Computed values

Q: What does PBEsol+DMFT give for Co₂Sn₃ in P6₃/mmc?
A: The maximum PM-phase persistent d-shell moment is 0.197 μB, the maximum short-time (τ = 0) d-shell moment is 1.376 μB and the quasiparticle mass renormalisation is 1.433.

Q: What does PBEsol+DMFT give for YMnCoGe₂ in F222?
A: The maximum PM-phase persistent d-shell moment is 2.955 μB and the maximum short-time (τ = 0) d-shell moment is 3.243 μB.

Task: estimate the PBEsol+DMFT result for VTiNbS6 in Cm (-2.25% uniaxial strain along [010], other dimensions held).
Answer: maximum PM-phase persistent d-shell moment 0.691 μB, maximum short-time (τ = 0) d-shell moment 1.858 μB and quasiparticle mass renormalisation 1.405

Task: estimate the PBEsol+DMFT result for a neutral vacancy on the Mn sublattice (4-fold site) in Mn₃B₂ in P4/mbm (40-atom cell).
Answer: maximum PM-phase persistent d-shell moment 1.471 μB and maximum short-time (τ = 0) d-shell moment 2.415 μB

Task: estimate the PBEsol+DMFT result for WRhCoCu in F-43m.
Answer: maximum PM-phase persistent d-shell moment 0.462 μB, maximum short-time (τ = 0) d-shell moment 1.512 μB and quasiparticle mass renormalisation 1.421

Task: estimate the PBEsol+DMFT result for TaMnIr₂ in Pmmm (-0.75% biaxial strain in the (001) plane) (remark: not the ground state).
Answer: maximum PM-phase persistent d-shell moment 2.085 μB and maximum short-time (τ = 0) d-shell moment 2.715 μB

Task: estimate the PBEsol+DMFT result for SrNb₂Si₂C in P4/mmm.
Answer: maximum PM-phase persistent d-shell moment 0.154 μB, maximum short-time (τ = 0) d-shell moment 1.702 μB and quasiparticle mass renormalisation 1.142

Task: estimate the PBEsol+DMFT result for FeTi2Si2 in Immm (+4.5% shear strain between [001] and [010]).
Answer: maximum PM-phase persistent d-shell moment 0.347 μB, maximum short-time (τ = 0) d-shell moment 1.748 μB and quasiparticle mass renormalisation 1.314

Q: What does PBEsol+DMFT give for LiNaNb₂Se₆ in Pmm2?
A: The maximum PM-phase persistent d-shell moment is 0.083 μB, the maximum short-time (τ = 0) d-shell moment is 1.682 μB and the quasiparticle mass renormalisation is 1.040.

Task: estimate the PBEsol+DMFT result for VTl₂F₄ in I4/mmm (+2.4% biaxial strain in the (001) plane, other dimensions held).
Answer: maximum PM-phase persistent d-shell moment 2.958 μB and maximum short-time (τ = 0) d-shell moment 2.998 μB

Task: estimate the PBEsol+DMFT result for RbRh₃O₆ in C2/m.
Answer: maximum PM-phase persistent d-shell moment 0.225 μB, maximum short-time (τ = 0) d-shell moment 1.277 μB and quasiparticle mass renormalisation 1.246

Task: estimate the PBEsol+DMFT result for vanadium dioxide in P6₃/mmc.
Answer: maximum PM-phase persistent d-shell moment 0.449 μB, maximum short-time (τ = 0) d-shell moment 1.596 μB and quasiparticle mass renormalisation 1.661

Task: estimate the PBEsol+DMFT result for Co₄Ni in Immm (-1.6% biaxial strain in the (100) plane).
Answer: maximum PM-phase persistent d-shell moment 0.828 μB, maximum short-time (τ = 0) d-shell moment 1.627 μB and quasiparticle mass renormalisation 2.227

Task: estimate the PBEsol+DMFT result for Nb₆SeS in Pm-3.
Answer: maximum PM-phase persistent d-shell moment 0.033 μB, maximum short-time (τ = 0) d-shell moment 1.719 μB and quasiparticle mass renormalisation 1.089

Q: What does PBEsol+DMFT give for Fe₂CoNi₅ in P2/m?
A: The maximum PM-phase persistent d-shell moment is 2.395 μB and the maximum short-time (τ = 0) d-shell moment is 2.673 μB.

Q: What does PBEsol+DMFT give for MnRh₂WO₈ in Cmmm (-3.6% biaxial strain in the (100) plane)?
A: The maximum PM-phase persistent d-shell moment is 2.946 μB and the maximum short-time (τ = 0) d-shell moment is 3.129 μB.

Q: What does PBEsol+DMFT give for a Zn atom occupying a Ni lattice site in ScNi₂Al₃ in P6₃/mmc (1 in 16)?
A: The maximum PM-phase persistent d-shell moment is 0.044 μB and the maximum short-time (τ = 0) d-shell moment is 0.952 μB.

Q: What does PBEsol+DMFT give for ScCoMnGe₂ in F222?
A: The maximum PM-phase persistent d-shell moment is 2.768 μB and the maximum short-time (τ = 0) d-shell moment is 3.097 μB.

Q: What does PBEsol+DMFT give for NbW in Fd-3m (-3% uniaxial strain along [001])?
A: The maximum PM-phase persistent d-shell moment is 0.082 μB, the maximum short-time (τ = 0) d-shell moment is 1.709 μB and the quasiparticle mass renormalisation is 1.052.

Task: estimate the PBEsol+DMFT result for Co₄Ga₃Ge in P4/mmm.
Answer: maximum PM-phase persistent d-shell moment 0.307 μB, maximum short-time (τ = 0) d-shell moment 1.375 μB and quasiparticle mass renormalisation 1.580

Task: estimate the PBEsol+DMFT result for La2Ni4ZnTl3 in P-4m2.
Answer: maximum PM-phase persistent d-shell moment 0.143 μB, maximum short-time (τ = 0) d-shell moment 0.994 μB and quasiparticle mass renormalisation 1.268

Q: What does PBEsol+DMFT give for LuNiGa₅ in P4/mmm?
A: The maximum PM-phase persistent d-shell moment is 0.011 μB, the maximum short-time (τ = 0) d-shell moment is 0.982 μB and the quasiparticle mass renormalisation is 1.045.

Task: estimate the PBEsol+DMFT result for a Sn atom occupying a Ni lattice site in L10 NiFe (12.5% Sn).
Answer: maximum PM-phase persistent d-shell moment 1.994 μB and maximum short-time (τ = 0) d-shell moment 2.443 μB

Task: estimate the PBEsol+DMFT result for Mn₂Fe₂Pt₃ in Imm2.
Answer: maximum PM-phase persistent d-shell moment 2.141 μB and maximum short-time (τ = 0) d-shell moment 2.851 μB